DFT results

Crystal & Symmetry & Theory & Result \\
\hline
C32H30S2 & P-1 & r2SCAN+rVV10 & volume of the unit cell 617.0 Å³; number of atoms in the cell 64 \\
orthorhombic Ca2MgPd2 & Immm, no. 71 & r²SCAN & volume of the unit cell (Z = 2) 226.5 Å³ \\